Calculated properties

formula & space group & system & functional & remark & result \\
\hline
LiNiCuZnSb$_2$ & P4/nmm, no. 129 & - & r²SCAN+rVV10 & - & crystallographic density D$_x$ 7.23 g/cm3; decomposition energy (negative if stable) 62 meV/atom; cohesive energy E$_c$ 3.24 eV per atom; density of states at the Fermi level 0.33 per eV per atom \\
Ti$_5$Ru$_4$Pd & P4/mmm, no. 123 & - & r2SCAN & metallic, and in good metals electrons carry most of the heat & ratio of bulk modulus to shear modulus 2.41; longitudinal acoustic velocity 6.25 km/s; transverse sound velocity 3.23 km/s; mean sound speed 3.62 km/s; Debye temperature 440 K; minimum lattice thermal conductivity κ$_{min}$ 1.2 W/m-K \\
NaGdSe$_2$ & R$\bar{3}$m, no. 166 & - & PET-OMat-S (machine-learned potential) & without LO-TO splitting & highest Γ-point phonon frequency 180 cm⁻¹ \\
rock-salt ScAs & Fm$\bar{3}$m, no. 225 & (111) facet, terminated by a half-occupied layer of Sc over As & r2SCAN & - & Δz of surface Sc (positive away from the slab center) -0.50 angstrom \\
LiHF & Fmmm & - & r²SCAN+rVV10 & - & first-neighbor distance r(H–H) 0.75 angstrom; NN Li–F separation 1.93 angstrom \\
HgCdTeSe & R3m, no. 160 & positive charge carriers (holes) & r²SCAN with spin–orbit coupling & The undoped crystal's own electrons and holes change the coefficient by 10 μV/K or more up to 10¹⁹ per cm³ at 300 K, up to 10¹⁹ at 600 K and up to 10²⁰ at 900 K, and the second set's often at heavier doping and lower temperature too. Those values, of which some even have their sign reversed, hang on the overlap, and on giving electrons and holes the same relaxation time. r2SCAN can close a real gap. HSE06 gives these bands a gap of 0.10 eV & Seebeck coefficient at 900 K and a carrier concentration of 1e+18 cm⁻³ -35 μV K⁻¹; Seebeck coefficient at 900 K and a carrier concentration of 1e+19 cm⁻³ 15 μV K⁻¹; Seebeck coefficient at 900 K and a carrier concentration of 1e+20 cm⁻³ 152 μV K⁻¹; Seebeck coefficient at 900 K and a carrier concentration of 1e+21 cm⁻³ 73 μV K⁻¹ \\
RbO$_3$ & P2$_1$/c, no. 14 & - & PBEsol, on the structure from r²SCAN, of the electrons alone, at long wavelengths & - & PBEsol refractive index 1.607; PBEsol birefringence 0.244 \\
CuAl$_2$O$_4$ & Cm, no. 8 & at 600 K & r2SCAN & - & third-order force as a percentage of the second-order force for classical thermal displacements 20; 4ph percentage of the scattering rate of heat-carrying modes 12 \\
W2SiP & P4mm & - & r2SCAN & - & density of states at the Fermi level with spin-orbit coupling 0.28 per eV per atom; E$_{coh}$ (SOC) 6.04 eV per atom \\
PaTaVO$_6$ & P$\bar{3}$1c, no. 163 & - & r²SCAN+U & - & per-atom electron population of the occupied Pa(6d) states 1.5; protactinium 6d band centre (filled states only, valence band top at zero) -5.47 eV; per-atom electron population of the occupied Pa(5f) states 1.5; protactinium 5f band centre (filled states only, valence band top at zero) -3.81 eV; per-atom electron population of the occupied Ta(5d) states 2.3; tantalum 5d band centre (filled states only, valence band top at zero) -5.60 eV \\
Tl$_3$GaBr$_6$ & Cmc2$_1$, no. 36 & - & r²SCAN+rVV10 & - & energy above the ground-state hull 54 meV/atom; cohesive energy E$_c$ 2.82 eV per atom; crystallographic density D$_x$ 5.28 g/cm3; energy of formation including the spin-orbit interaction -0.875 eV per atom \\
Ca3ErPd4 & P4/mmm & - & r2SCAN & - & crystallographic density D$_x$ 6.93 g/cm3; decomposition energy (negative if stable) 2 meV/atom; density of states at the Fermi level 0.35 per eV per atom \\
Ti$_3$In$_2$Al & P4/mmm, no. 123 & - & r2SCAN & - & per-atom electron population of the occupied Ti(3d) states 2.9; centre of gravity of the occupied Ti 3d states with respect to the Fermi energy -1.47 eV; per-atom electron population of the occupied In(5s) states 1.1; centre of gravity of the occupied In 5s states with respect to the Fermi energy -6.48 eV; per-atom electron population of the occupied In(5p) states 2.5; centre of gravity of the occupied In 5p states with respect to the Fermi energy -3.34 eV \\
Na2S2O8 & P-1 & at 300 K & r2SCAN & - & median phonon mean free path for heat conduction 4.9 nm; median group velocity v$_g$ of the heat carriers 2.6 km/s \\
La3Zn4Al2 & C2/m & - & r2SCAN & - & C44 42.6 GPa; C55 25.2 GPa; C66 43.3 GPa; C15 -4.2 GPa; C25 3.3 GPa; C35 -12.3 GPa \\
Nb$_{12}$Pt$_3$In & Pmmm, no. 47 & - & r2SCAN & - & ω$_p$ 2.37 eV; root-mean-square Fermi velocity 1.80 ×10⁵ m/s; resistivity–mean free path product (ρλ) 17.9 ×10⁻¹⁶ Ω m²; ħω_p,min 2.10 eV; maximum Drude plasma frequency 2.69 eV; ρλ product along the best axis 15.1 ×10⁻¹⁶ Ω m² \\
Cu$_2$HgO$_4$ & I4$_1$/amd, no. 141 & - & r²SCAN with spin–orbit coupling & - & valence-band spin splitting Δ$_v$ 0.00 meV; k-linear spin-splitting coefficient of the valence band 0.00 eV Å; conduction-electron spin splitting 0.00 meV; CB spin-splitting coefficient α 0.00 eV Å \\
Gd$_2$Co$_3$Zn$_{14}$ & R$\bar{3}$m, no. 166 & - & r2SCAN & - & magnitude of C$_Q$(Co) 36.0 MHz; position of the highest-frequency peak in the cobalt NQR spectrum 7.54 MHz \\
Ca2BiHfO6 & R3 & - & r2SCAN & - & energy above the ground-state hull 74 meV/atom; cohesive energy E$_c$ 5.75 eV per atom; crystallographic density D$_x$ 6.69 g/cm3; energy of formation including the spin-orbit interaction -2.710 eV per atom \\
MgVO$_2$ & Fd$\bar{3}$m, no. 227 & at 600 K & r²SCAN+U & - & median phonon mean free path for heat conduction 47 nm; median group velocity v$_g$ of the heat carriers 4.6 km/s; thermal-conductivity-weighted median phonon lifetime 12 ps \\
corundum (Al$_2$O$_3$) & - & complex formed by Al-site C and Al-site Si & HSE06 & C_Al–Si_Al(-4) can rearrange into a lower defect; C_Al–Si_Al(-4) has rearranged away from the named sites; the host may rearrange around C_Al–Si_Al(-4); C_Al–Si_Al(-4) may not be converged; shallow levels aren't counted & lowest charge at which the defect is stable -4 e \\
rhombohedral GeTe(11$\bar{2}$0) on a half-Heusler LiZnN(110) substrate & - & - & r²SCAN+rVV10 with HSE06 band edges & - & valence band offset of GeTe with respect to LiZnN 1.22 eV \\
Sc3Ni8Ge & R3m & - & r2SCAN & - & Sc 3d PDOS at E$_F$ (states/eV/Sc atom) 0.51; Ni 3d PDOS at E$_F$ (states/eV/Ni atom) 0.68; Ge 4s PDOS at E$_F$ (states/eV/Ge atom) 0.036; Ge 4p PDOS at E$_F$ (states/eV/Ge atom) 0.53 \\
Cu2MgSiSe2S2 & Pmn21 & random alloy & HSE06 & - & band gap from the valence band maximum to the conduction band edge near k = (0, 0, 0.39) 2.85 eV \\
Y$_3$Cu$_2$Al$_9$ & Immm, no. 71 & (123) facet & r2SCAN & - & E$_{ad}$ of F using r²SCAN -2.45 eV \\
NiSn & P6$_3$/mmc, no. 194 & -0.75% uniaxial strain along [0001] & WC & - & theoretical band gap 0.0 eV \\
In on InAlP2(001) & - & - & r²SCAN with HSE06 band edges & this method failed a lab check: a barrier's change between two contacts on one III–V crystal; this method failed a lab check: a barrier's change between two nitrides or other such compounds on Si or Ge & n-SBH 1.23 eV; p-SBH 1.00 eV \\
Y$_2$Pt$_2$Ag & Immm, no. 71 & - & PBEsol & - & theoretical band gap 0.0 eV \\
La$_2$MgNi$_3$Sb$_4$ & P$\bar{4}$m2, no. 115 & - & r2SCAN & - & density of states at the Fermi level with spin-orbit coupling 0.35 per eV per atom \\
Zr$_2$PtSi$_2$ & P4/mbm, no. 127 & - & PBEsol & without LO-TO splitting & highest Γ-point phonon frequency 448 cm⁻¹ \\
CaInSn$_4$ & Cmmm, no. 65 & - & r2SCAN & - & volume 27 Å^3/atom \\
GdPS & Pnma, no. 62 & at 600 K & r2SCAN & - & median phonon group velocity (heat-carrying modes, minimum-κ direction) 1.9 km/s; median τ$_{ph}$ (heat carriers, lowest-κ direction) 11 ps \\